Simulation summary

When Ti5Sn3 on AlN(0001) is calculated with r2SCAN with HSE06 band edges (remark: this method failed its lab check), the n-type Schottky barrier is 2.12 eV and the p-type Schottky barrier is 3.49 eV.
When Fm-3m ScB12(100) on Pna21 ZnGeN2(010) is calculated with r2SCAN+rVV10 with HSE06 band edges (remark: this method failed a lab check: a barrier's change between two metals on one substrate), the n-type Schottky barrier is 0.78 eV and the p-type Schottky barrier is 2.48 eV.